Cs2Rh2Sn [R-3m] by r2SCAN+rVV10 -> average volume per atom 40.5 Å³ per atom
C4H6AgN3 [Pna21] by r2SCAN+rVV10 -> number of 1s electrons per hydrogen atom in filled states 0.7, DOS-weighted average of E − E_VBM over occupied H 1s states -5.90 eV
BBe2F2KO3 [R32], rubidium atom occupying a potassium lattice site, 1 in 4 by rSCAN (remark: doubtful: it includes the strain energy of another functional's geometry) -> substitution energy E_sub 0.01 eV
GeNb4Sn3Zr4 [Amm2] by PBEsol (remark: doubtful: the cell and its end members may not have kept one structure) -> mixing enthalpy with respect to I4/mmm ZrNbSn and I4/mmm ZrNbGe 20.11 meV atom⁻¹
Al3C3Ti4Y2 [C2/c] by r2SCAN -> nearest-neighbour Ti–C distance 2.11 Å, nearest-neighbour Y–C distance 2.47 Å, nearest-neighbour spacing d(Al–Al) 2.77 Å
Cs3CaNp3S8 [R-3m] by r2SCAN+rVV10 -> plasma frequency 0.38 eV, root-mean-square Fermi velocity 0.88 ×10⁵ m/s, interconnect figure of merit ρλ 331 ×10⁻¹⁶ Ω m², minimum plasma frequency 0.04 eV, largest principal value of ω_p 0.46 eV, resistivity scaling figure of merit ρλ for the best axis 222 ×10⁻¹⁶ Ω m²
FeMn2O6W [P1] by r2SCAN+U -> ∂E_g/∂p -23.5 meV/GPa, calculated band gap volume deformation potential 3.38 eV, log-log slope of magnetic moment versus volume 0.07, modulus of hydrostatic compression 144 GPa
F4FeSb [C2/m] by HSE06 -> calculated bandgap 0.19 eV